| formula | symmetry | theory | result |
|---|---|---|---|
| AgCuIn2Te2Se2 | C2 | r²SCAN+rVV10 | pressure coefficient of the band gap dE_g/dP 40.3 meV/GPa; calculated ∂E_g/∂(ln V) -2.14 eV; calculated direct band gap deformation potential ∂E_g,dir/∂ln V -2.14 eV; bulk modulus −V(∂P/∂V) 53.1 GPa |
| HKSe | R3m | r²SCAN+rVV10 | pressure coefficient of the band gap dE_g/dP 118 meV/GPa; calculated ∂E_g/∂(ln V) -1.79 eV; calculated direct band gap deformation potential ∂E_g,dir/∂ln V -1.79 eV; bulk modulus −V(∂P/∂V) 15.2 GPa |
| SiTe₃Ti | R3̄ | r²SCAN+rVV10 | pressure coefficient of the band gap dE_g/dP -40.6 meV/GPa; calculated ∂E_g/∂(ln V) 0.98 eV; calculated direct band gap deformation potential ∂E_g,dir/∂ln V 0.55 eV; d ln M/d ln V 0.52; bulk modulus −V(∂P/∂V) 24.1 GPa |
| hilgenstockite (TetCP) | - | DFT-r2SCAN | pressure coefficient of the band gap dE_g/dP 33.3 meV/GPa; calculated ∂E_g/∂(ln V) -2.81 eV; calculated direct band gap deformation potential ∂E_g,dir/∂ln V -2.78 eV; bulk modulus −V(∂P/∂V) 84.4 GPa |
| Gd₂IrO₆ | P2₁2₁2₁ | DFT-r2SCAN | pressure coefficient of the band gap dE_g/dP -3.7 meV/GPa; calculated ∂E_g/∂(ln V) 0.51 eV; calculated direct band gap deformation potential ∂E_g,dir/∂ln V 0.73 eV; d ln M/d ln V 0.05; bulk modulus −V(∂P/∂V) 139 GPa |
| glaserite-type K₃O₈V₂Y | - | DFT-r2SCAN | pressure coefficient of the band gap dE_g/dP 8.8 meV/GPa; calculated ∂E_g/∂(ln V) -0.42 eV; calculated direct band gap deformation potential ∂E_g,dir/∂ln V -0.41 eV; bulk modulus −V(∂P/∂V) 48.3 GPa |
| Cd₂OS | I4̄2d | DFT-r2SCAN | pressure coefficient of the band gap dE_g/dP 16.6 meV/GPa; calculated ∂E_g/∂(ln V) -1.35 eV; calculated direct band gap deformation potential ∂E_g,dir/∂ln V -1.35 eV; bulk modulus −V(∂P/∂V) 81.4 GPa |
| Na₂CuV₂O₄F₆·2H₂O | P2₁/c | DFT-r2SCAN | pressure coefficient of the band gap dE_g/dP -10.8 meV/GPa; calculated ∂E_g/∂(ln V) 0.51 eV; calculated direct band gap deformation potential ∂E_g,dir/∂ln V 0.39 eV; d ln M/d ln V -0.11; bulk modulus −V(∂P/∂V) 46.8 GPa |
| Mg2ZnBN3 | P63/mmc | DFT-r2SCAN | pressure coefficient of the band gap dE_g/dP 10.3 meV/GPa; calculated ∂E_g/∂(ln V) -1.23 eV; calculated direct band gap deformation potential ∂E_g,dir/∂ln V -1.23 eV; bulk modulus −V(∂P/∂V) 119 GPa |
| Ga3BN4 | Cm | DFT-r2SCAN | pressure coefficient of the band gap dE_g/dP 24.7 meV/GPa; calculated ∂E_g/∂(ln V) -5.36 eV; calculated direct band gap deformation potential ∂E_g,dir/∂ln V -5.36 eV; bulk modulus −V(∂P/∂V) 217 GPa |
| CaFeLaO₆Sb | P1 | r²SCAN+U | pressure coefficient of the band gap dE_g/dP 11.8 meV/GPa; calculated ∂E_g/∂(ln V) -1.73 eV; calculated direct band gap deformation potential ∂E_g,dir/∂ln V -1.73 eV; d ln M/d ln V 0.03; bulk modulus −V(∂P/∂V) 146 GPa |
| ordered Cd₀.₂₅Zn₀.₇₅Se | Amm2 | r²SCAN+rVV10 | pressure coefficient of the band gap dE_g/dP 49.9 meV/GPa; calculated ∂E_g/∂(ln V) -3.16 eV; calculated direct band gap deformation potential ∂E_g,dir/∂ln V -3.16 eV; bulk modulus −V(∂P/∂V) 63.3 GPa |
| strontium magnesium tetrafluoride | Cmc2₁ | DFT-r2SCAN | pressure coefficient of the band gap dE_g/dP 83.1 meV/GPa; calculated ∂E_g/∂(ln V) -5.86 eV; calculated direct band gap deformation potential ∂E_g,dir/∂ln V -5.07 eV; bulk modulus −V(∂P/∂V) 70.5 GPa |
| BaCdOS | P6₃mc | DFT-r2SCAN | pressure coefficient of the band gap dE_g/dP 36.4 meV/GPa; calculated ∂E_g/∂(ln V) -2.00 eV; calculated direct band gap deformation potential ∂E_g,dir/∂ln V -2.00 eV; bulk modulus −V(∂P/∂V) 54.8 GPa |
| MnO₄Ti | I4̄m2 | r²SCAN+U | pressure coefficient of the band gap dE_g/dP 9.9 meV/GPa; calculated ∂E_g/∂(ln V) -1.86 eV; calculated direct band gap deformation potential ∂E_g,dir/∂ln V -5.49 eV; d ln M/d ln V 0.62; bulk modulus −V(∂P/∂V) 188 GPa |
| Br₄CuK₂ | P4/mmm | r²SCAN+rVV10 | pressure coefficient of the band gap dE_g/dP -50.9 meV/GPa; calculated ∂E_g/∂(ln V) 0.70 eV; calculated direct band gap deformation potential ∂E_g,dir/∂ln V 0.49 eV; d ln M/d ln V 0.34; bulk modulus −V(∂P/∂V) 13.8 GPa |